{"compound": "CuO", "space_group": "P42/mmc", "method": "GW (G₀W₀@r2SCAN)", "quasiparticle weight at the valence band maximum": 0.66, "quasiparticle residue at the bottom of the conduction band": 0.63}
{"compound": "Rh2B", "space_group": "Pbcn", "system": "spin-orbit: if heavy", "method": "r2SCAN with the coupling to phonons", "γ (r2SCAN, with SOC correction if any) [mJ/(mol K²)]": 8.57}
{"compound": "orthorhombic diruthenium trisilicide", "system": "B(Si), 8d: 0.18, 0.06, 0.59", "method": "HSE06", "acceptor level (0/-1) above Ev [eV]": 0.00, "acceptor level (0/-1) below Ec [eV]": 1.09}
{"compound": "amorphous Ge–As–Te (36 at.% Ge, 30 at.% As and 34 at.% Te)", "method": "r2SCAN", "remark": "a learned potential made the glass", "dielectric constant κ (static)": 21.960}
{"compound": "Cs3Li2NpBr9", "space_group": "P-3m1", "method": "r2SCAN+U", "highest spin moment in any atom-centred sphere [μ_B]": 2.98}
{"compound": "Fe2ScSnO6", "space_group": "P1", "method": "r2SCAN+U shifted to the HSE06 gap", "589 nm index of refraction with vibration direction nearly normal to (001)": 2.17, "n(589 nm) at 35° from the b axis": 2.23, "n(589 nm) at 7° from the a axis": 2.23}
{"compound": "Ra2PdH6", "space_group": "Cmce", "method": "HSE06", "computed smallest direct gap [eV]": 2.88, "computed SOC-corrected band gap [eV]": 2.84, "computed smallest same-k valence-to-conduction gap with SOC [eV]": 2.86}
{"compound": "Ca11Zn6Sb12", "space_group": "C2/m", "method": "r2SCAN+rVV10", "heat of formation [eV per atom]": -0.92}